Computed values

r2SCAN run on CaNiRh2C (P4/mmm) finished: Ni NQCC (absolute value) = 21.6 MHz, max. NQR freq. (Ni) = 10.8 MHz, principal EFG component V_zz at the Rh site = -1.02 ×10²¹ V/m², EFG asymmetry parameter η at the Rh site = 0.27, principal EFG component V_zz at the C site = 0.21 ×10²¹ V/m², EFG asymmetry parameter η at the C site = 0.00
r2SCAN run on WGd2O6 (P212121) finished: avg. Bader charge (Gd) = 2.22 e, avg. Bader charge (W) = 3.13 e, avg. Bader charge (O) = -1.26 e
r2SCAN+U and HSE06 run on CrInSbO6 (P42nm) finished: high-frequency dielectric constant = 5.25, ε_ionic = 18.8, index of refraction (n) = 2.29, optical anisotropy Δn = 0.027, sub-bandgap reflectance = 0.154, electronic polarizability = 14.2 Å³ per formula unit
rev-vdW-DF2 run on beta-Ti3Au (Pm-3n) finished: density of states within about 0.4 eV of the Fermi energy = 1.139 states/eV per atom